Calculated properties

At the r²SCAN level, Hf<sub>2</sub>ON<sub>2</sub> [P1] shows an occupation n_5d per Hf atom of 1.9, a band center ε_5d − E<sub>VBM</sub> of occupied Hf states of -3.39 eV, an occupation n_2p per O atom of 5.0, a band center ε_2p − E<sub>VBM</sub> of occupied O states of -4.17 eV, an occupation n_2p per N atom of 4.2 and a band center ε_2p − E<sub>VBM</sub> of occupied N states of -2.24 eV.
At the r2SCAN+rVV10 level, Bi<sub>2</sub>PbCs<sub>3</sub> [Ibam] shows an occupation n_5p per Cs atom of 6.0, an occupied Cs 5p band center relative to the Fermi level of -10.07 eV, an occupation n_6s per Pb atom of 1.8, an occupied Pb 6s band center relative to the Fermi level of -8.31 eV, an occupation n_6p per Pb atom of 2.3 and an occupation n_6s per Bi atom of 1.8.